Calculated properties

r2SCAN run on NbMnNi4 in C2/m, monoclinic finished: heat of formation = -0.18 eV per atom
r²SCAN+U+rVV10 run on Tl3FeCl5 in I422, tetragonal finished: heat of formation = -1.17 eV per atom
rev-vdW-DF2 run on trogtalite (cobalt diselenide) finished: heat of formation = -0.33 eV per atom [experimental value: formation enthalpy = -92.5 kJ/mol (298.15 K, from cell measurements at 343 to 431 K, electrochemical cell)]
r2SCAN run on Y2Zn3Al in Cm, monoclinic finished: heat of formation = -0.49 eV per atom